Al3O3N (space group Imm2) was studied in r2SCAN+D4, where its cell volume equals 252.8 Å³ and its number of atoms in the cell equals 28. Within PBE, rhombohedral BaTeO3 (space group R3m, #160) is found to have a unit-cell volume (hexagonal axes, 15 atoms) of 288.9 Å³. YCrB4 (space group Pbam) was studied in r2SCAN+rVV10, where its unit-cell volume (Z = 4) equals 235.0 Å³ and its volume per atom equals 9.790 Å³. Within PET-OMat-S (machine-learned potential), cubic Sr2TiSnO6 (space group Fm-3m, #225) is found to have a unit-cell volume of 523.1 Å³ and a number of formula units Z of 4. cubic HfCo2 (space group Fd-3m, #227) was studied in PBEsol, where its unit cell volume (24 atoms) equals 310.3 Å³. monoclinic HfSnC2 (space group Cm, #8) was studied in PET-OMAD-S+D3(BJ) (machine-learned potential), where its cell volume V equals 369.9 Å³, its number of atoms in the cell equals 24 and its volume per atom equals 15.41 Å³. Within PBEsol, orthorhombic Cs2SeF2Br2Cl2 (space group Fmmm, #69) is found to have a conventional cell volume (Z = 4) of 1070 Å³ and a volume per atom of 29.73 Å³. Within vdW-DF-C09, CsRbPdSi2 (space group P3m1) is found to have a cell volume of 203.6 Å³, a number of atoms in the cell of 5 and a volume per atom of 40.72 Å³. cubic CoNiCuIn (space group F-43m, #216) was studied in LDA, where its cell volume V equals 197.9 Å³ and its number of atoms in the cell equals 16. Within WC, orthorhombic Sr2P (space group Pnnm, #58) is found to have a unit-cell volume (6 atoms) of 224.6 Å³. Within PBEsol, orthorhombic TiPt3Cu2 (space group Cmmm, #65) is found to have a volume of the conventional unit cell of 164.9 Å³, a number of atoms in the cell of 12 and a volume per atom of 13.74 Å³. hexagonal MoAs (space group P-6m2, #187) was studied in PET-OMat-S (machine-learned potential), where its unit-cell volume (2 atoms) equals 32.56 Å³. Within r2SCAN, brannerite-type ZnV2O6 is found to have a unit cell volume (Z = 2) of 197.3 Å³. In2GaTe2Se (space group I4mm) was studied in r2SCAN+D4, where its unit cell volume (12 atoms) equals 320.1 Å³. CrGaF6 (space group P-3) was studied in MACE-MPA-0 (machine-learned potential), where its cell volume (Z = 3) equals 307.5 Å³. orthorhombic LaAcS3 (space group Pnma, #62) was studied in r2SCAN+rVV10, where its cell volume V (20 atoms) equals 526.0 Å³.